Bi2MgMnS4Cl2 (space group C2/m) | r²SCAN | net spin moment 0.00 Bohr magnetons per atom
beryllium telluride BeTe (space group P4_2/mnm) | r2SCAN+rVV10 | net spin moment 0.00 Bohr magnetons per atom
strontium lanthanum nickel nitride SrLa5Ni2N6 (space group P4/mmm) | r²SCAN (remark: the magnetic order is undecided) | net spin moment 0.00 Bohr magnetons per atom
KRu(PO4)2 (space group P-1) | r²SCAN | net spin moment 0.00 Bohr magnetons per atom
rock-salt ScSe (space group Fm-3m) | r²SCAN | net spin moment 0.00 Bohr magnetons per atom
Ti4Ag3AuCd8 intermetallic (space group I4/mmm) | PBEsol | net spin moment 0.31 Bohr magnetons per atom
Ti3CO2 (space group Fddd) | r²SCAN | net spin moment 0.00 Bohr magnetons per atom
Ta2Nb6V intermetallic (space group P-1) | r²SCAN | net spin moment 0.00 Bohr magnetons per atom